{"formula": "In₃PAsSb", "sg": "No. 44", "xc": "PBE", "unit-cell volume [Å³]": 368.2, "number of formula units Z": 2, "volume per atom [Å³]": 30.69}
{"formula": "Sr₃Rh₃Cu₈", "sg": "No. 71", "xc": "r2SCAN", "cell volume V (28 atoms) [Å³]": 518.0}
{"formula": "Sn₂PbGe₈Si₃", "sg": "No. 8", "xc": "PET-OMat-S (machine-learned potential)", "cell volume [Å³]": 719.3, "number of atoms in the cell": 28}
{"formula": "BaNi₃V₂O₈(OH)₂", "sg": "No. 166", "xc": "r2SCAN+U", "unit cell volume (hexagonal axes) [Å³]": 625.9, "number of formula units Z": 3}
{"formula": "Ta2Se5", "sg": "C2/c", "xc": "MACE-MPA-0 (machine-learned potential)", "volume of the unit cell (28 atoms) [Å³]": 713.4}
{"formula": "AlNO4", "sg": "P3121", "xc": "PET-MAD-S 1.6 (machine-learned potential)", "unit cell volume (Z = 3) [Å³]": 177.7}
{"formula": "Pd₆Au₂B", "sg": "No. 164", "xc": "r2SCAN", "unit cell volume (Z = 1) [Å³]": 133.1, "volume per atom [Å³]": 14.79}
{"formula": "Mg₄SiGeO₈", "sg": "No. 156", "xc": "HSE06", "cell volume V [Å³]": 150.2, "number of atoms in the cell": 14}
{"formula": "GaAl₂PAs₂", "sg": "No. 44", "xc": "PBE", "unit-cell volume (Z = 2) [Å³]": 271.8, "volume per atom [Å³]": 22.65}
{"formula": "Mg₂RhAl₂In", "sg": "No. 12", "xc": "LDA", "cell volume [Å³]": 210.3, "number of atoms in the cell": 12, "volume per atom [Å³]": 17.52}
{"formula": "La₂Pd₃O₉", "sg": "No. 197", "xc": "r2SCAN", "cell volume (Z = 4) [Å³]": 746.5, "volume per atom [Å³]": 13.33}
{"formula": "TeSe", "sg": "No. 5", "xc": "rVV10", "unit cell volume (12 atoms) [Å³]": 371.8, "volume per atom [Å³]": 30.98}
{"formula": "CaHgO₂", "sg": "No. 166", "xc": "r2SCAN", "cell volume V (hexagonal axes) [Å³]": 207.0, "number of atoms in the cell": 12}
{"formula": "Hf5Ta2C6O2", "sg": "R-3m", "xc": "r2SCAN", "volume of the conventional unit cell (hexagonal axes, 45 atoms) [Å³]": 543.1, "volume per atom [Å³]": 12.07}
{"formula": "Si₃As₄", "sg": "No. 215", "xc": "revPBE+D3(BJ)", "cell volume [Å³]": 143.2, "number of atoms in the cell": 7}
{"formula": "ThFe₂Br", "sg": "No. 164", "xc": "r2SCAN+rVV10", "unit cell volume (Z = 2) [Å³]": 180.9}
{"formula": "Ti₆Ge₂Si", "sg": "No. 189", "xc": "PBEsol", "unit cell volume (Z = 1) [Å³]": 141.2}
{"formula": "BaIrIn₂", "sg": "No. 63", "xc": "PBEsol", "unit cell volume (16 atoms) [Å³]": 400.3}
{"formula": "Sr2OIBr", "sg": "Ima2", "xc": "r2SCAN", "cell volume (Z = 4) [Å³]": 604.9, "volume per atom [Å³]": 30.25}
{"formula": "Mo₂S₅", "sg": "No. 8", "xc": "r2SCAN+rVV10", "unit cell volume [Å³]": 2308, "number of formula units Z": 16}
{"formula": "LiPtPd₂", "sg": "No. 123", "xc": "MS-PBEl", "cell volume V (4 atoms) [Å³]": 56.02}
{"formula": "Au₄GaAl₃", "sg": "No. 123", "xc": "MACE-MPA-0 (machine-learned potential)", "unit cell volume (8 atoms) [Å³]": 136.3}
{"formula": "InAgSi2O6", "sg": "I-42m", "xc": "r2SCAN", "unit cell volume (20 atoms) [Å³]": 183.4}
{"formula": "LaMnSb₂", "sg": "No. 129", "xc": "r2SCAN", "volume of the unit cell (Z = 2) [Å³]": 213.8}
{"formula": "Mn₂InB₂", "sg": "No. 65", "xc": "PET-OMat-S (machine-learned potential)", "cell volume (Z = 2) [Å³]": 105.7}
{"formula": "CaNiAs₂O₇", "sg": "No. 14", "xc": "r2SCAN+U", "unit-cell volume [Å³]": 570.2, "number of atoms in the cell": 44, "volume per atom [Å³]": 12.96}
{"formula": "chalcopyrite ZnSnP2", "sg": "I-42d", "xc": "PBE", "conventional cell volume [Å³]": 379.4, "number of atoms in the cell": 16, "volume per atom [Å³]": 23.71}
{"formula": "olivine LiNiPO₄", "xc": "HSE06+D3", "remark": "D3 may have made this false", "cell volume (28 atoms) [Å³]": 267.7}
{"formula": "V4Ga2BC", "sg": "Pm", "xc": "r2SCAN", "unit cell volume (Z = 1) [Å³]": 96.41}
{"formula": "Ca₃Ni₄Sn₄", "sg": "No. 217", "xc": "r2SCAN", "volume of the conventional unit cell [Å³]": 459.8, "number of formula units Z": 2, "volume per atom [Å³]": 20.90}
{"formula": "Pd₃Al", "sg": "No. 127", "xc": "TM", "conventional cell volume [Å³]": 229.8, "number of atoms in the cell": 16, "volume per atom [Å³]": 14.36}
{"formula": "MoAl₅", "sg": "No. 167", "xc": "HSE06", "cell volume V (hexagonal axes, 36 atoms) [Å³]": 546.9}